Simulation summary

| compound | space group | case | method | remark | result |
|---|---|---|---|---|---|
| BeCdO₂ | Pmn2₁ | - | DFT (r2SCAN) | - | volume 10 Å³ per atom |
| ZrCoNiCu | Pmmm | - | PBEsol+SOC | - | density of states within about 0.2 eV of the Fermi level 0.260 states/eV per atom |
| ScRh₆Ga₅(010) slab | Cmmm | d_slab = 12.8 Å | DFT (r2SCAN) | - | mean distance to the nearest neighbour 2.563 Å; distance between the film's outermost nuclei 11.07 Å; shortest distance between two atoms 2.526 Å |
| In₄Sb₂S₉ | P-3c1 | T = 300 K | DFT (r2SCAN) | - | median free path (heat carriers) 12 nm; median speed (heat carriers) 2.0 km/s; median lifetime (heat carriers) 5.4 ps |
| Ba₂CuZn₃Ga₄ | P-4m2 | - | DFT (r2SCAN) | - | field gradient Vzz (Ba) 1.57 ×10²¹ V/m²; field gradient's asymmetry (Ba) 0.17; quadrupole coupling size (Ba) 8.95 MHz; highest NQR line (Ba) 4.50 MHz; field gradient Vzz (Cu) 1.51 ×10²¹ V/m²; field gradient's asymmetry (Cu) 0.00 |
| R3c BiFeO₃ (11-20) deposited on Fm-3m K₂Se (110) | - | - | r²SCAN+rVV10 | - | work of separation 1.17 J/m²; shortest distance across 2.68 Å; interface dipole 1.33 eV |
| YbAcS₃ | Cmcm | - | hybrid DFT (HSE06) | - | theoretical band gap 1.8 eV |
| YHf₂Pd₉ | P4/mmm | - | DFT (r2SCAN) | - | shear modulus 84.0 GPa; Young's modulus 217 GPa; Poisson ratio 0.29; density 12 g/cm³; hydrostatic bulk modulus 172 GPa; universal anisotropy index 0.19 |
| P₂TeS₆ | R3 | nitrogen atom occupying a sulfur lattice site, Wyckoff position 9b at (-0.01, 0.31, 0.97), most favourable chemical potential limit for the defect | r²SCAN+rVV10 with HSE06 band edges | further charges may be stable | formation energy with Fermi level at valence band top (charge +1) 3.08 eV; formation energy with Fermi level at valence band top (charge -1) 2.86 eV |
| InGa₂BSb₄ | R3m | P = 4 GPa | DFT (r2SCAN) | - | theoretical band gap 0.0 eV |
| Zr₄RhAl | I422 | - | DFT (r2SCAN) | - | mean Bader charge (Zr) 0.76 e; mean Bader charge (Rh) -2.32 e; mean Bader charge (Al) -0.71 e |
| ReNi₅Al | P4/mmm | - | DFT (r2SCAN) | - | density of states within about 0.4 eV of the Fermi level 0.865 states/eV per atom; shear modulus (Hill average) 61.03 GPa; Young's modulus (Hill average) 164.3 GPa; highest zone-centre vibration of the computed cell 381.2 cm⁻¹; Poisson's ratio (Hill average) 0.346; longitudinal speed of sound in a polycrystal 5.159 km/s |